Simulation summary

FeB$_{3}$F$_{12}$ (P6$_{3}$/m) by r2SCAN+U+rVV10 => conventional cell volume (Z = 2) 355.2 Å³, volume per atom 11.10 Å³
SnGaAgO$_{2}$ (Pca2$_{1}$) by r2SCAN+rVV10 => conventional cell volume (Z = 16) 1171 Å³
LiAu2Al (Fm-3m) by PET-OMAD-S (machine-learned potential) => conventional cell volume 239.0 Å³, number of formula units Z 4
Be$_{7}$Pd$_{2}$Li$_{2}$B (R3m) by r²SCAN => conventional cell volume (hexagonal axes, Z = 3) 329.0 Å³
lead borophosphate (PbBPO$_{5}$) (P3$_{1}$21) by r²SCAN => conventional cell volume 285.8 Å³, number of formula units Z 3
SiCl4 (I-42m) by PET-MAD-S 1.6+D3(BJ) (machine-learned potential) => conventional cell volume 286.9 Å³, number of formula units Z 2, volume per atom 28.69 Å³
Ge$_{3}$S$_{2}$Se (P$\bar{3}$m1) by GGA-PBE => conventional cell volume (Z = 1) 125.0 Å³, volume per atom 20.84 Å³
CsRb₂KCl₄ (I4/mmm) by r2SCAN+rVV10 => conventional cell volume 481.1 Å³, number of formula units Z 2
ScBiSe$_{2}$ (R$\bar{3}$m) by r2SCAN+rVV10 => conventional cell volume (hexagonal axes) 326.4 Å³, number of formula units Z 3, volume per atom 27.20 Å³
HgHI (P1) by HSE06+D3(BJ) => conventional cell volume 170.0 Å³, number of formula units Z 2
MnFeLaSi$_{2}$ (I$\bar{4}$m2) by HSE (remark: doubtful) => conventional cell volume 186.5 Å³, number of formula units Z 2, volume per atom 18.65 Å³
rocksalt lanthanum monoxide (Fm$\bar{3}$m) by r²SCAN => conventional cell volume (Z = 4) 136.5 Å³, volume per atom 17.06 Å³